Simulation summary

* LiNbB4 (P6/mmm, #191), spin-orbit: if heavy: anisotropic Eliashberg theory in r2SCAN anisotropic Eliashberg Tc (r2SCAN, with any spin-orbit correction) 0.0 K
* tetratitanium heptoxide (C2/m, #12), spin-orbit: if heavy: anisotropic Eliashberg theory in r2SCAN anisotropic Eliashberg Tc (r2SCAN, with any spin-orbit correction) 3.6 K
* Tc5Si3 (P4/mmm): anisotropic Eliashberg theory in r2SCAN anisotropic Eliashberg Tc (r2SCAN, with any spin-orbit correction) 4.4 K